Calculated properties

Q: What does DFT-r2SCAN give for calcium monocarbide (space group No. 12)?
A: The resistivity at 300 K of a square wire 8 nm wide in r2SCAN, with any correction for spin-orbit coupling is 28.6 μΩ cm, the Drude lifetime of the electrons at 300 K in r2SCAN, with any correction for spin-orbit coupling is 15.4 fs, the phonon-limited resistivity at 77 K by Ziman's formula in r2SCAN, with any correction for spin-orbit coupling is 3.52 μΩ cm, the plasma energy in r2SCAN, with any correction for spin-orbit coupling is 3.25 eV, the rise of the phonon-limited resistivity with temperature at 300 K in r2SCAN, with any correction for spin-orbit coupling is 0.399 % per K and the ratio of the highest to the lowest resistivity by direction is 7.51.

Q: What does DFT-r2SCAN give for ordered TiGe₀.₅Si₁.₅ (space group No. 59)?
A: The resistivity at 300 K of a square wire 8 nm wide in r2SCAN, with any correction for spin-orbit coupling is 33.2 μΩ cm, the Drude lifetime of the electrons at 300 K in r2SCAN, with any correction for spin-orbit coupling is 28.1 fs, the phonon-limited resistivity at 77 K by Ziman's formula in r2SCAN, with any correction for spin-orbit coupling is 1.39 μΩ cm, the plasma energy in r2SCAN, with any correction for spin-orbit coupling is 2.97 eV, the rise of the phonon-limited resistivity with temperature at 300 K in r2SCAN, with any correction for spin-orbit coupling is 0.425 % per K and the ratio of the highest to the lowest resistivity by direction is 3.32.

Q: What does DFT-r2SCAN give for MoNi₄ (space group No. 87)?
A: The resistivity at 300 K of a square wire 8 nm wide in r2SCAN, with any correction for spin-orbit coupling is 36.8 μΩ cm, the Drude lifetime of the electrons at 300 K is 13.5 fs, the phonon-limited resistivity at 77 K by Ziman's formula in r2SCAN, with any correction for spin-orbit coupling is 3.77 μΩ cm, the plasma energy in r2SCAN is 3.29 eV, the rise of the phonon-limited resistivity with temperature at 300 K in r2SCAN, with any correction for spin-orbit coupling is 0.381 % per K and the ratio of the highest to the lowest resistivity by direction in r2SCAN, with any correction for spin-orbit coupling is 1.46.

Q: What does DFT-r2SCAN give for Sc₂PS (space group No. 166)?
A: The resistivity at 300 K of a square wire 8 nm wide in r2SCAN, with any correction for spin-orbit coupling is 31.2 μΩ cm, the Drude lifetime of the electrons at 300 K in r2SCAN, with any correction for spin-orbit coupling is 12.9 fs, the phonon-limited resistivity at 77 K by Ziman's formula in r2SCAN, with any correction for spin-orbit coupling is 1.33 μΩ cm, the plasma energy in r2SCAN, with any correction for spin-orbit coupling is 5.06 eV, the rise of the phonon-limited resistivity with temperature at 300 K in r2SCAN, with any correction for spin-orbit coupling is 0.398 % per K and the ratio of the highest to the lowest resistivity by direction in r2SCAN, with any correction for spin-orbit coupling is 1.19.

Task: estimate the DFT-r2SCAN result for SrAg₂ (space group No. 74).
Answer: resistivity at 300 K of a square wire 8 nm wide in r2SCAN, with any correction for spin-orbit coupling 22.6 μΩ cm, Drude lifetime of the electrons at 300 K 23.1 fs, phonon-limited resistivity at 77 K by Ziman's formula in r2SCAN, with any correction for spin-orbit coupling 2.18 μΩ cm, plasma energy in r2SCAN 4.56 eV, rise of the phonon-limited resistivity with temperature at 300 K in r2SCAN, with any correction for spin-orbit coupling 0.342 % per K and ratio of the highest to the lowest resistivity by direction in r2SCAN, with any correction for spin-orbit coupling 1.65